Simulation summary

1. CaCuO2 (space group P4/mmm), gap: HSE06, wavelength: 332, period: 91, width: 27, height: 136: r2SCAN+U with the gap of HSE06, with independent particles film refractive index at 332 nm 2.81, imaginary refractive index k of the film at 332 nm 1.45